Calculated properties

At the MACE-MPA-0 (machine-learned potential) level, trigonal Cd$_{2}$OS [P3m1, No. 156] shows a unit cell volume (4 atoms) of 85.17 Å³.

According to r2SCAN, tetragonal Zr$_{5}$Si$_{3}$ [I4/mcm, No. 140] has a unit-cell volume of 611.5 Å³ and a number of formula units Z of 4.

At the PET-MAD-S 1.6 (machine-learned potential) level, monoclinic GeSn$_{2}$N$_{4}$ [Pm, No. 6] shows a conventional cell volume of 211.4 Å³, a number of formula units Z of 2 and a volume per atom of 15.10 Å³.

According to r2SCAN+rVV10, CdS6I2 [C2/m] has a unit cell volume of 500.8 Å³ and a number of formula units Z of 2.

According to r2SCAN+rVV10, orthorhombic CsNbO$_{2}$F$_{2}$ [Amm2, No. 38] has a unit cell volume (12 atoms) of 203.4 Å³.

At the r2SCAN level, cubic Cs$_{2}$TlBiF$_{6}$ [Fm$\bar{3}$m, No. 225] shows a cell volume V of 938.4 Å³ and a number of formula units Z of 4.

According to PET-MAD-S 1.6 (machine-learned potential), hexagonal MgCN$_{2}$ [P6$_{3}$/mmc, No. 194] has a volume of the unit cell of 87.04 Å³, a number of formula units Z of 2 and a volume per atom of 10.88 Å³.

At the rVV10 level, cubic PdSe$_{2}$ shows a unit-cell volume of 254.3 Å³ and a number of formula units Z of 4.

At the r2SCAN+rVV10 level, B1 NaCl shows a unit cell volume of 172.6 Å³, a number of atoms in the cell of 8 and a volume per atom of 21.57 Å³.

According to r2SCAN, hexagonal Y$_{2}$ZnIn$_{3}$ [P6$_{3}$/mmc, No. 194] has a unit cell volume of 288.1 Å³ and a number of atoms in the cell of 12.

According to PBE, yttrium gallium garnet (Y$_{3}$Ga$_{5}$O$_{12}$) has a unit cell volume (160 atoms) of 1917 Å³.

According to SevenNet-0 (machine-learned potential), tetragonal KLaZrSnO$_{6}$ [I4/mmm, No. 139] has a unit cell volume (Z = 4) of 567.7 Å³.

At the PBE+U level, orthorhombic Cd$_{2}$Cr$_{2}$O$_{5}$ [Ima2, No. 46] shows a volume of the conventional unit cell (36 atoms) of 455.8 Å³ and a volume per atom of 12.66 Å³.

At the r2SCAN level, rhombohedral Pr$_{2}$Co$_{15}$Al$_{2}$ [R$\bar{3}$m, No. 166] shows a conventional cell volume (hexagonal axes) of 757.5 Å³ and a number of atoms in the cell of 57.

According to r2SCAN+rVV10, trigonal Ga$_{2}$Al$_{7}$As$_{9}$ [P3m1, No. 156] has a unit cell volume of 408.2 Å³ and a number of formula units Z of 1.

According to PET-OMat-S (machine-learned potential), trigonal CoNiPd [P3m1, No. 156] has a cell volume of 37.59 Å³ and a number of formula units Z of 1.

According to PBEsol, gamma-TiCu [P4/nmm] has a unit cell volume of 55.31 Å³, a number of formula units Z of 2 and a volume per atom of 13.83 Å³.

At the r2SCAN+rVV10 level, rhombohedral NaMgPdAgSb$_{2}$ [R3m, No. 160] shows a unit-cell volume (hexagonal axes) of 400.0 Å³ and a number of formula units Z of 3.

According to r2SCAN+U, orthorhombic Cu$_{2}$TiO$_{4}$ [Imma, No. 74] has a volume of the unit cell of 301.6 Å³ and a number of formula units Z of 4.

According to PBE, monoclinic PdNiCuAg [Cm, No. 8] has a unit cell volume (8 atoms) of 113.2 Å³.

At the SevenNet-l3i5 (machine-learned potential) level, rhombohedral AlGa$_{3}$O$_{6}$ [R3, No. 146] shows a volume of the unit cell (hexagonal axes) of 291.4 Å³, a number of atoms in the cell of 30 and a volume per atom of 9.714 Å³.

At the r2SCAN+rVV10 level, Ba3Sr3Bi2N2 [P63/mmc] shows a volume of the unit cell of 614.6 Å³ and a number of formula units Z of 2.

According to r2SCAN, Ta2Cu [I4/mmm] has a volume of the unit cell (Z = 2) of 96.12 Å³.

At the AM05 level, tetragonal Rh$_{2}$CdIn [P4/mmm, No. 123] shows a cell volume V of 64.72 Å³, a number of atoms in the cell of 4 and a volume per atom of 16.18 Å³.